DFT results

DFT (r2SCAN) gives Mn3SnGe2 (#191) a G of 54 GPa. SevenNet-0 (machine-learned potential) predicts that In8As7Sb (#146) (+1.5% uniaxial strain along [11-20]) has an E_strain of 0.721 meV atom⁻¹ and a uniaxial stress (tension positive) of 0.552 GPa. DFT (r2SCAN) predicts that Ca3Au2Zn9 (#71) has an unscreened Drude ħω_p of 4.68 eV, a minimum unscreened plasma energy over polarizations of 4.28 eV, a position of the lowest plasmon resonance of 11.21 eV, a LSPR quality factor −ε′/ε″ (λ = 633 nm) of 0.90, an absorptance averaged over the solar spectrum in the opaque limit of 27 % and a luminous transmittance of a 10 nm thick film of 27 %. r2SCAN+rVV10 and r2SCAN gives tellurium(IV) oxide (#2) an αe of 2.09, an electron polaron binding energy Ep of 127 meV, an e⁻ polaron eff. mass of 1.1 mₑ, a hole Fröhlich coupling constant of 3.58 and a hole polaron stabilization energy of 221 meV. DFT (r2SCAN) predicts that Hf3N (#182) has a volume of 17.4 Å^3/atom. r2SCAN+rVV10 with HSE06 band edges predicts that an oxygen-for-tellurium substitution (O_Te) in Cs2Te3 (#36) (site 8b at 0.25 0.33 0.85, in the growth that favours it most) has an E_form at the VBM (q = 0) of 1.14 eV, an E_form at the VBM (q = -1) of 2.59 eV and an E_form at the VBM (q = -2) of 3.55 eV. GW (G0W0@r2SCAN) gives C10H10AuN2Se8 (#2) a theoretical lowest direct band-gap energy E_dir of 0.638 eV. hybrid DFT (HSE06) gives the nitrogen–vacancy pair moving on the oxygen sublattice in germanium(IV) oxide (rutile, charge state +1) (remark: this method missed its lab check) a migration barrier in all three dimensions of 2.63 eV. PET-OMat-S (machine-learned potential) gives HfTa2Fe3 (P4/mmm) a volume of 14.8 Å^3/atom. r2SCAN+rVV10 with HSE06 band edges predicts that AgAlTe2(103) [I-42d] covered by MoS2(0001) [P63/mmc] has a valence band lineup (film measured from the substrate) of -0.320 eV and a conduction band lineup (film measured from the substrate) of -0.836 eV. hybrid DFT (HSE06) predicts that a phosphorus vacancy (V_P) in chalcopyrite Ga2AsP (#122) (remark: further charges may be stable) has a charge-state transition level (3+/1+) referenced to the VBM of 0.07 eV, a charge-state transition level (3+/1+) under the CBM of 1.98 eV, a charge-state transition level (1+/1−) referenced to the VBM of 0.91 eV, a charge-state transition level (1+/1−) under the CBM of 1.14 eV, a charge-state transition level (1−/3−) referenced to the VBM of 1.93 eV and a charge-state transition level (1−/3−) under the CBM of 0.13 eV. r2SCAN+rVV10 predicts that the (131) surface of Ca3Te2S (C2/c) has a surface ionization energy of 4.84 eV. SevenNet-l3i5 (machine-learned potential) gives Zn2GaAl2 (#164) an elastic constant C11 of 71.61 GPa, an elastic constant C12 of 64.16 GPa, an elastic constant C13 of 49.67 GPa, an elastic constant C33 of 43.50 GPa and an elastic constant C44 of 8.35 GPa. hybrid DFT (HSE06) predicts that Ba2CuAgCd2S5 (#8) (+2.25% biaxial strain in the (001) plane, other dimensions held) has a min. optical phonon freq. at Γ (imag. as negative) of 33.92 1/cm. DFT (r2SCAN) predicts that Ba3Cu2Sn7 (#65) has a ρλ along the worst axis of 46.2 ×10⁻¹⁶ Ω m². hybrid DFT (HSE06) predicts that FrZnCmSe3 (Cmcm) has a theoretical band gap Eg of 2.95 eV. r2SCAN shifted to the HSE06 gap gives Na2Tl2OsO6 (#12) a theoretical absorption onset relative to the band gap of 0.15 eV, a direct optical absorption onset E_onset at 10 μm⁻¹ of 0.87 eV and an ideal solar cell efficiency for a 0.5 μm thick absorber with direct absorption only of 5.6 %. DFT (r2SCAN) predicts that K3Cu8Te2S4 (#12) has a density of electronic states at εF of 0.27 per eV per atom. DFT (r2SCAN) predicts that IrPtGe4 (#141) has a volume of 17.6 Å^3/atom. r2SCAN+rVV10 gives a substitutionally disordered alloy of Se0.75Fe0.25O2 (#135) (remark: The cell didn't keep the structure that is given, since its atoms moved up to 1.6 Å from their sites, the atoms of one kind of site moved 0.96 Å together and it was strained by 8%, so its values are those of a distorted form) a volume of 14.3 Å^3/atom. r2SCAN+rVV10 and r2SCAN predicts that Sb2Te2Se (#160) has a maximum longitudinal piezoelectric coefficient e33* of 1.93 C/m2, a maximum longitudinal piezoelectric strain coefficient of 58.3 pC/N, a max. piezo charge constant d (shear mode) of 113 pC/N, an absolute value of the hydrostatic piezoelectric charge coefficient of 18.8 pC/N, an effective g33 along the optimum direction of 94.6 mV m/N and a maximum thickness-mode electromechanical coupling coefficient k_t² of 6.1 %. DFT (r2SCAN) predicts that Zr4Bi2AsP (P-3m1) has a theoretical electronic band gap Eg with SOC included of 0.00 eV. DFT (r2SCAN) predicts that Hf4In2CN (#164) has an unscreened Drude ħω_p of 3.61 eV, a minimum unscreened plasma energy over polarizations of 2.68 eV, a position of the lowest plasmon resonance of 14.73 eV, an absorptance averaged over the solar spectrum in the opaque limit of 47 %, a luminous transmittance of a 10 nm thick film of 23 % and a hyperbolic bandwidth of 0.00 eV. DFT (r2SCAN) predicts that Ca2AgTeO6 (P1) has a mean net atomic charge of Ag from Bader analysis of 1.02 e, a mean net atomic charge of Ca from Bader analysis of 1.62 e, a mean net atomic charge of Te from Bader analysis of 3.37 e and a mean net atomic charge of O from Bader analysis of -1.27 e. DFT (r2SCAN) gives Z-phase CrNbN a pressure coefficient dω/dp of the highest optical phonon of 3.3 cm-1/GPa, a mode gamma of the highest-energy phonon of 1.33, a minimum Grüneisen coefficient of vibrational modes with wavenumbers of at least 50 cm-1 of 0.52 and a bulk modulus of 224 GPa. AMSET without the carriers' screening of phonons (r2SCAN's bands fitted to HSE06's, with spin-orbit coupling) gives CaIn2N2 (#166) a μp at 300 K from AMSET of 185 cm2/V·s, a (S²σ)_max for hole doping (AMSET, T = 300 K) of 15.0 μW/(cm K²), an AMSET-predicted Seebeck coefficient α at nh = 10¹⁹ cm⁻³ and T = 300 K of 311 μV K⁻¹, a ZT_max (p-type, T = 300 K, κph assumed) of 0.42, an AMSET hole mobility along the second-best axis at 300 K of 24 cm2/V·s and a 1/τ_POP (holes, pure crystal, 300 K) of 16.0 per ps. DFT (r2SCAN) predicts that Ca2AlNbO6 (#87) has an E above hull of 15 meV atom⁻¹, a cohesive energy of 6.40 eV per atom and a ρ of 4.43 g/cc. DFT (r2SCAN) predicts that TaCr2CN2 (P3m1) has a ΔHf of -0.43 eV per atom. BEEF-vdW predicts that NaCl2 (#12) has a volume of 27.0 Å^3/atom. r2SCAN+rVV10 predicts that KPd2Se3 (R-3m) has an ab-plane effective electron mass of 0.28 mₑ and an electron effective mass along [001] of 0.48 mₑ. DFT (r2SCAN) predicts that CaRh2Zn4 (#136) has a C11 of 115 GPa, a C12 of 86.2 GPa, a C13 of 92.6 GPa, a C33 of 166 GPa, a C44 of 25.6 GPa and a C66 of 32.2 GPa. PET-OMat-S (machine-learned potential) gives Ti6Mn3TlIn2 (#65) a min. optical phonon freq. at Γ (imag. as negative) of 75.34 1/cm.